First-principles data

Task: estimate the r2SCAN result for Mg₃In₁₂Bi (space group P4/mmm).
Answer: V_zz(Bi) 13.9 ×10²¹ V/m², η_Q(Bi) 0.00, magnitude of e²qQ/h at the Bi site 141 MHz and highest Bi NQR frequency 23.6 MHz

Task: estimate the Meep, on r2SCAN+rVV10 result for rhombohedral Sb.
Answer: wire grid polarizer contrast ratio at 193 nm 7.7 dB and WGP transmittance at 193 nm 25 %